Calculated properties

## NbCu2AgSe4 [P-42m]
r2SCAN+rVV10 results
single-crystal elastic constant C11: 78.6 GPa
single-crystal elastic constant C12: 17.2 GPa
single-crystal elastic constant C13: 14.3 GPa
single-crystal elastic constant C33: 67.9 GPa
single-crystal elastic constant C44: 11.5 GPa
single-crystal elastic constant C66: 20.7 GPa

## Sc5TeSe5 [C2/m]
r2SCAN results
single-crystal elastic constant C44: 30.9 GPa
single-crystal elastic constant C55: 55.5 GPa
single-crystal elastic constant C66: 32.1 GPa
single-crystal elastic constant C15: -13.2 GPa
single-crystal elastic constant C25: 1.3 GPa
single-crystal elastic constant C35: 18.6 GPa

## GaNi7Sb2As2 [I4/mmm]
r2SCAN results
single-crystal elastic constant C11: 180 GPa
single-crystal elastic constant C12: 106 GPa
single-crystal elastic constant C13: 87.8 GPa
single-crystal elastic constant C33: 237 GPa
single-crystal elastic constant C44: 52.8 GPa
single-crystal elastic constant C66: 80.2 GPa

## Au4Tm [I4/m]
r2SCAN results
single-crystal elastic constant C11: 160 GPa
single-crystal elastic constant C12: 119 GPa
single-crystal elastic constant C13: 120 GPa
single-crystal elastic constant C33: 163 GPa
single-crystal elastic constant C44: 54.3 GPa
single-crystal elastic constant C66: 44.6 GPa